AgCuGa2O4 (space group P-6m2), (10-10) surface, ending in AgO2 over 2 Ga, from the bulk band edges by r2SCAN meta-GGA → surface ionization potential (IP) 4.97 eV
Na2AgZnF8 (space group P-1) by r2SCAN shifted to the HSE06 gap → index of refraction at 589 nm along a principal axis tilted 46° from b 1.49, 589 nm refractive index along an indicatrix axis inclined at 38° to a 2.00, RI at 589 nm (46° from the c axis) 2.06
HfFe4Pt (space group F-43m), neutral Hf vacancy, 24-atom cell by DFT-LDA → electronic density of states near the Fermi level (within about 0.4 eV) 1.146 states/eV per atom, spin polarization near EF -18.92 %, maximum local spin moment 2.073 Bohr magnetons
Sn3CuO4 (space group P4mm), (001)-plane biaxial strain: -1% by rev-vdW-DF2 → calculated band-gap energy 0.00 eV
PbNa8O6 (space group R-3) by r2SCAN shifted to the HSE06 gap → calculated onset energy in excess of the band gap Eg 0.05 eV, photon energy hν at the 10 per micron onset of direct absorption 3.22 eV, linear absorption coefficient (direct transitions, 589 nm) 0.00 per μm, limiting efficiency of a 0.5-micrometre-thick solar cell based on the direct absorption spectrum 7.3 %
LaGdO2 (space group R-3m) by r2SCAN meta-GGA → calculated band-gap energy 0.00 eV
orthorhombic thallium monobromide, mobile electrons by r2SCAN with spin–orbit coupling → absolute Seebeck coefficient S(T = 900 K) at doping level N = 1e+18 cm⁻³ -606 uV/K, absolute Seebeck coefficient S(T = 900 K) at doping level N = 1e+19 cm⁻³ -408 uV/K, absolute Seebeck coefficient S(T = 900 K) at doping level N = 1e+20 cm⁻³ -221 uV/K, absolute Seebeck coefficient S(T = 900 K) at doping level N = 1e+21 cm⁻³ -81 uV/K
Ga(NO2)(NO3)4 (space group C2) by a fit to the RPA's screening (on r2SCAN's bands) → screening parameter μ 1.40 Å⁻¹
triclinic potassium gadolinium double molybdate by r2SCAN and HSE06 → largest ωLO among the polar modes 980 cm^-1
SnInPd4Mg2 (space group R-3m) by r2SCAN meta-GGA (remark: metallic, and in good metals electrons carry most of the heat) → ratio of bulk modulus to shear modulus 3.09, longitudinal sound velocity 4.48 km s⁻¹, transverse speed of sound 2.13 km s⁻¹, mean sound speed 2.40 km s⁻¹, θ_Debye 279 K, κ_min 0.75 W/mK
Sn2Ag5 (space group C2/c) by r2SCAN meta-GGA → N(EF) 0.28 per eV per atom
SbAsS3 (space group Pnma), mobile electrons by HSE06 with spin–orbit coupling → absolute Seebeck coefficient S(T = 300 K) at doping level N = 1e+18 cm⁻³ -458 uV/K, absolute Seebeck coefficient S(T = 300 K) at doping level N = 1e+19 cm⁻³ -276 uV/K, absolute Seebeck coefficient S(T = 300 K) at doping level N = 1e+20 cm⁻³ -144 uV/K, absolute Seebeck coefficient S(T = 300 K) at doping level N = 1e+21 cm⁻³ -52 uV/K
Mo2TeSe3 (space group P-6m2) by r2SCAN+rVV10 → mean phonon frequency ⟨ω⟩ for Mo atoms 223 cm^-1, mean phonon frequency ⟨ω⟩ for Te atoms 145 cm^-1, mean phonon frequency ⟨ω⟩ for Se atoms 186 cm^-1
InRuBa2O6 (space group Fm-3m), (111)-plane biaxial strain: +1.5% by PBEsol+SOC (remark: not the ground state) → calculated band-gap energy 0.30 eV
1T-platinum disulphide, 600 K by r2SCAN+rVV10 → median heat-carrier MFP 89 nm, median group velocity vg of the heat carriers 3.1 km s⁻¹, median phonon scattering time for heat-carrying modes 21 ps
Na2MnGeBr6 (space group R3) by r2SCAN+U+rVV10 → minimum Mn–Br interatomic distance 2.64 Å, minimum Ge–Br interatomic distance 2.73 Å, minimum Na–Br interatomic distance 2.86 Å
La4GeSb2Se (space group P2/m), (10-1) slab, outermost layer La2GeSb, subsurface La by r2SCAN+rVV10 → E_vac − EF 3.74 eV
Fe2HfSc (space group P4/mmm) by r2SCAN meta-GGA (remark: With all its spins parallel, the crystal lies 10 meV per spin above this order in r2SCAN, which is far less than in the model. So its spins don't follow the model, and none of these values can be relied on) → Curie–Weiss temperature 692 K
Zn3Rh4Nb (space group P4/mmm) by r2SCAN meta-GGA → bulk modulus K 210 GPa
MgP2 (space group Cmce) by r2SCAN meta-GGA → non-SOC r2SCAN band gap 0.98 eV
MgGa5 (space group P6/mmm), (11-22) surface by r2SCAN+rVV10 (remark: perhaps lowered by a distortion) → surface energy 0.27 J/m^2
GdNa3Cl6 (space group R-3) by HSE06 hybrid DFT → calculated minimum direct band gap 6.65 eV
ML SnS2 in contact with Ru(11-20) by r2SCAN+rVV10 (remark: the sheet didn't stay whole) → work per unit area to rigidly separate the interface 7.06 J/m^2, interfacial separation d_int 1.24 Å, WF of the contact 4.44 eV, change in E_vac after adding the 2D layer 1.21 eV
PtNiBa2O6 (space group P-3m1) by r2SCAN+U → calculated minimum direct band gap 1.40 eV, calculated Eg (with SOC) 1.22 eV, calculated direct gap Eg,dir with spin-orbit coupling included 1.31 eV
AlCd2LiTe4 (space group I-4) by r2SCAN+rVV10 → me* 0.18 m₀
CrTa5 (space group C2/m) by r2SCAN meta-GGA → Vzz(Cr) -0.90 ×10²¹ V/m², asymmetry parameter η of the Cr EFG tensor 0.80, absolute value of eQV_zz/h at the chromium nucleus 3.28 MHz, max. NQR freq. (Cr) 1.81 MHz
Bi(N3)3 (space group P-1) by r2SCAN+rVV10 shifted to the HSE06 gap → photon energy hν at the 1 per micron onset of direct absorption 3.29 eV, calculated onset energy in excess of the band gap Eg 0.30 eV, photon energy hν at the 10 per micron onset of direct absorption 3.78 eV, linear absorption coefficient (direct transitions, 589 nm) 0.00 per μm, limiting efficiency of a 0.5-micrometre-thick solar cell based on the direct absorption spectrum 2.4 %
Ac4CaSe7 (space group Cm) by r2SCAN+rVV10 → energy above the ground-state hull 59 meV atom⁻¹, E_coh 5.36 eV atom⁻¹, mass density 6.53 g/cm^3, ΔEf with SOC -2.313 eV atom⁻¹
MoV2O8 (space group Cmm2), mobile electrons by HSE06 with spin–orbit coupling → absolute Seebeck coefficient S(T = 300 K) at doping level N = 1e+18 cm⁻³ -550 uV/K, absolute Seebeck coefficient S(T = 300 K) at doping level N = 1e+19 cm⁻³ -354 uV/K, absolute Seebeck coefficient S(T = 300 K) at doping level N = 1e+20 cm⁻³ -175 uV/K, absolute Seebeck coefficient S(T = 300 K) at doping level N = 1e+21 cm⁻³ -69 uV/K
ZnMgGe2As4 (space group I-4) by HISS → calculated band-gap energy 1.61 eV
Ga2Zn3Ag3 (space group C2/m) by r2SCAN meta-GGA → Vzz(Ga) -3.80 ×10²¹ V/m², asymmetry parameter η of the Ga EFG tensor 0.59, absolute value of eQV_zz/h at the gallium nucleus 15.7 MHz, max. NQR freq. (Ga) 8.30 MHz
Y5AsTe4 (space group I4/mmm) by r2SCAN+rVV10 → C_abs/V of a small sphere in water (400–700 nm) 14 μm²/μm³, C_abs/V of a small sphere in water (700–1350 nm) 17 μm²/μm³